Computed values

compound	symmetry	system	theory	remark	result
La2Cu2O5	C2/c	-	r²SCAN	-	energy above the hull (EAH) 33 meV/atom; cohesive energy E_c 5.69 eV/atom; crystallographic density D_x 6.93 g/cm3
Rb2CuTaSe4	Fddd	Ba on Rb's site, in the growth that favours it most	r2SCAN+rVV10 with HSE06 band edges	further charges may be stable	E_form at the VBM (q = +1) -0.84 eV
V5Mn2Zn3	P6/mmm	-	r²SCAN	-	maximum local moment m_max 3.26 μ_B; magnetization 0.00 T; absolute spin polarisation at the Fermi level 0.00 %
Ho₂O₂Se(0001) [P3̄m1] deposited on ZrS₂(0001) [P3̄m1]	-	-	r2SCAN+rVV10 with HSE06 band edges	4f levels left out	valence band offset of Ho₂O₂Se with respect to ZrS₂ 1.12 eV; conduction band offset of Ho₂O₂Se with respect to ZrS₂ 2.41 eV
Pr₄Bi₃	I4̄3d	(211) face, top layer Pr, then Pr and Bi and, on the other side, top layer Pr, then Bi	r2SCAN+rVV10	-	average surface energy 0.99 J/m^2; mean surface stress (f_xx + f_yy)/2 (tension positive) 0.3 N/m
GaCrMoO₆	P4₂nm	at T = 600 K	r2SCAN+U	-	κ_L along a in a single 100 nm grain 3.8 W m-1 K-1; lattice contribution to the thermal conductivity along b within one grain of size 100 nm 3.8 W m-1 K-1; lattice thermal conductivity along the c axis within a single 100 nm grain 3.4 W m-1 K-1
Ba2BiSbO6	R-3	electrons	r2SCAN + SOC	-	Seebeck coefficient α for a doping density of 1e+18/cm³ at 900 K -648 μV K⁻¹; Seebeck coefficient α for a doping density of 1e+19/cm³ at 900 K -451 μV K⁻¹; Seebeck coefficient α for a doping density of 1e+20/cm³ at 900 K -261 μV K⁻¹; Seebeck coefficient α for a doping density of 1e+21/cm³ at 900 K -106 μV K⁻¹
C₄H₈MnN₂O₆	C2/c	-	r2SCAN+U+rVV10	-	pressure coefficient of the band gap dE_g/dP -22.1 meV/GPa; theoretical band gap volume deformation potential 0.35 eV; d ln μ/d ln V of the magnetic moment μ 0.01; K 16.0 GPa